Calculated properties

- SrZn2GaSi (I4mm): PET-OMat-S (machine-learned potential) cell volume per atom 20.0 Å3/atom
- Ni$_2$ScCaAs$_2$ (P6$_3$/mmc, #194): DFT (r2SCAN) cell volume per atom 17.1 Å3/atom